Calculated properties

GGA-PBE predicts that Cs3MgCl5 in I4/mcm has a density of 2.96 g/cm^3, a ΔE vs. competing phases of -2 meV atom⁻¹ and a cohesive energy of 3.21 eV/atom. r2SCAN+rVV10 predicts that InGa2AlSb4 in Pmn21 has a density of 5.30 g/cm^3, a ΔE vs. competing phases of 24 meV atom⁻¹ and a cohesive energy of 3.14 eV/atom.